Simulation summary

Crystal, Space group, Theory, Birefringence, Real part of the refractive index
CaLaCrTiO6, Pc, "HSE06, on the structure from r2SCAN+U, of the electrons alone, at long wavelengths", 0.009, 2.225